Calculations on holes in AsCdPSn [Cc] with HSE06+SOC yield a S at carrier concentration 1e+18 cm⁻³ and T = 300 K of 389 μV/K, a S at carrier concentration 1e+19 cm⁻³ and T = 300 K of 221 μV/K, a S at carrier concentration 1e+20 cm⁻³ and T = 300 K of 112 μV/K and a S at carrier concentration 1e+21 cm⁻³ and T = 300 K of 41 μV/K. With r2SCAN, we obtain for AlGaNP [Pmc2<sub>1</sub>] (at 3 GPa) a first-shell Al bond distance (max.) of 1.887 angstrom and a dilatation ΔV/V of -2.233 %. Calculations on Br<sub>4</sub>RbSnTl [I4mm] with r²SCAN+rVV10 yield a volume of 39.0 Å³ per atom. With r²SCAN+rVV10, we obtain for the (011) surface of C6H6CuN5 [Pmmn] (ending in 3 H (out of CuH5) over C, N (out of C2NH), C, C2H (out of C2NH), 2 N, N, half a plane of C, CuH2 (out of CuH5) and C) an occupied surface-state energy referenced to the valence band top of 0.11 eV and an isotropic part of the surface stress tensor (positive for tension) of -0.1 N/m. Calculations on Ag2MnSnS4 [I-42m] with r2SCAN yield an Ag RMS displacement per axis at 298 K of 0.194 angstrom, a Mn RMS displacement per axis at 298 K of 0.132 angstrom, a Sn RMS displacement per axis at 298 K of 0.113 angstrom and a S RMS displacement per axis at 298 K of 0.132 angstrom. Calculations on MgCd2Sn [P4/mmm] (on the lattice of MgAg2Sn) with BEEF-vdW yield a lowest optical-branch frequency at the BZ center (negative for an imaginary mode) of 73.67 cm^-1. With r²SCAN+rVV10, we obtain for CuNi<sub>2</sub>Sr<sub>2</sub> [R-3m] an E<sub>exf</sub> of 42.5 meV/Å^2, an exfoliation energy E<sub>exf</sub> of 124 meV atom⁻¹, an exfoliation energy relative to a lower-energy bulk stacking of 49.4 meV/Å^2, a monolayer DOS at E<sub>F</sub> of 0.39 per eV per atom and a Φ<sub>monolayer</sub> of 2.98 eV. With r²SCAN+SOC, we obtain for Hg2ZnS3 [P3m1] (remark: The undoped crystal's own electrons and holes change the coefficient by 10 μV/K or more up to 10¹⁹ per cm³ at 600 K and up to 10¹⁹ at 900 K, and the second set's often at heavier doping and lower temperature too. Those values, of which some even have their sign reversed, hang on the gap, and on giving electrons and holes the same relaxation time. r2SCAN usually makes a gap too narrow. HSE06 gives these bands a gap of 0.97 eV) a σ<sub>aa</sub>/τ at zero doping and T = 300 K of 0.0021 ×10¹⁸ per Ω m s, a σ<sub>aa</sub>/τ at zero doping and T = 600 K of 0.16 ×10¹⁸ per Ω m s, a σ<sub>aa</sub>/τ at zero doping and T = 900 K of 0.78 ×10¹⁸ per Ω m s, a σ<sub>cc</sub>/τ at zero doping and T = 300 K of 0.0016 ×10¹⁸ per Ω m s, a σ<sub>cc</sub>/τ at zero doping and T = 600 K of 0.13 ×10¹⁸ per Ω m s and a σ<sub>cc</sub>/τ at zero doping and T = 900 K of 0.64 ×10¹⁸ per Ω m s. Calculations on CdGdSn<sub>2</sub> [P4/mmm] with r2SCAN yield a DOS(E<sub>F</sub>) of 0.38 per eV per atom. With r²SCAN+SOC, we obtain for electrons in AgCuSe<sub>4</sub>SnZn [I-4] (remark: The undoped crystal's own electrons and holes change the coefficient by 10 μV/K or more up to 10¹⁸ per cm³ at 600 K and up to 10¹⁹ at 900 K, and the second set's often at heavier doping and lower temperature too. Those values hang on the gap, and on giving electrons and holes the same relaxation time. r2SCAN usually makes a gap too narrow. HSE06 gives these bands a gap of 0.75 eV) a S at carrier concentration 1e+18 cm⁻³ and T = 600 K of -111 μV/K, a S at carrier concentration 1e+19 cm⁻³ and T = 600 K of -111 μV/K and a S at carrier concentration 1e+20 cm⁻³ and T = 600 K of -99 μV/K. Calculations on holes in O<sub>3</sub>SrZr [Imma] with HSE06+SOC yield a S at carrier concentration 1e+18 cm⁻³ and T = 600 K of 811 μV/K, a S at carrier concentration 1e+19 cm⁻³ and T = 600 K of 613 μV/K, a S at carrier concentration 1e+20 cm⁻³ and T = 600 K of 416 μV/K and a S at carrier concentration 1e+21 cm⁻³ and T = 600 K of 226 μV/K. With r2SCAN, we obtain for CuPbS<sub>3</sub>Y [Pnma] (remark: without LO-TO splitting) an ω<sub>max</sub>(Γ) of 301 cm^-1.